PBE force theorem, mean field run on Ca2MnNi3 (space group R-3m), transition: Curie finished: mean-field Curie temperature by the force theorem = 337 K